Computed values

Y6Ni2Pt in Immm by r²SCAN → 400–700 nm absorption cross section per volume of a sphere in water in the small-particle limit 18 μm²/μm³, 700–1350 nm absorption cross section per volume of a sphere in water in the small-particle limit 5.2 μm²/μm³